* Rb2Li2P2S6 (space group C2/m, No. 12): hybrid DFT (HSE06) calculated minimum direct energy gap 3.67 eV, calculated E_g (with SOC) 3.49 eV
* PtGa2V2Te7 (space group P3m1), (0001) surface, another cut: r2SCAN+D4 surface energy per unit area 0.13 J m⁻²
* SrRu2Si (space group P21/m, No. 11): DFT (r2SCAN) density 5.83 g/cm³, formation energy with respect to competing phases 99 meV atom⁻¹, cohesive energy E_c 5.15 eV per atom, N(E_F) 0.42 per eV per atom
* LaMn4Se8 (space group R-3m, No. 166): r2SCAN+rVV10 on-site magnetic moment m_La 0.09 μB
* Cd4ZnTe5 (space group R3m): r2SCAN+rVV10 main component V_zz of the EFG tensor at Zn -0.83 ×10²¹ V/m², EFG asymmetry parameter η at the Zn site 0.00, absolute value of the nuclear quadrupole coupling constant of zinc 2.45 MHz, highest Zn NQR frequency 0.734 MHz
* La2PuTaN5 (space group Cmc21): DFT (r2SCAN) energy above hull (E_hull) 22 meV atom⁻¹, cohesive energy E_c 6.31 eV per atom, density 9.25 g/cm³, DFT+SOC formation energy -1.553 eV per atom
* InSbS (space group Cm): r2SCAN + spin-orbit coupling (remark: The undoped crystal's own electrons and holes change the coefficient by 10 μV/K or more up to 10¹⁸ per cm³ at 900 K, and the second set's often at heavier doping and lower temperature too. Those values hang on the gap, and on giving electrons and holes the same relaxation time. r2SCAN usually makes a gap too narrow. HSE06 gives these bands a gap of 1.22 eV) undoped electrical conductivity over relaxation time along the best-conducting direction at 600 K 0.00081 ×10¹⁸ per Ω m s, undoped electrical conductivity over relaxation time along the best-conducting direction at 900 K 0.030 ×10¹⁸ per Ω m s, undoped electrical conductivity over relaxation time along the second principal axis at 600 K 0.00075 ×10¹⁸ per Ω m s, undoped electrical conductivity over relaxation time along the second principal axis at 900 K 0.028 ×10¹⁸ per Ω m s, electrical conductivity divided by relaxation time (undoped, third-best conducting axis, 600 K) 0.00046 ×10¹⁸ per Ω m s, electrical conductivity divided by relaxation time (undoped, third-best conducting axis, 900 K) 0.018 ×10¹⁸ per Ω m s
* AgAl4 (space group R-3m, No. 166), [11-20] axis strained by +2%, remaining dimensions unchanged: PET-OMAD-S (machine-learned potential) lowest optical phonon frequency at Γ (imaginary shown as negative) 72.36 cm-1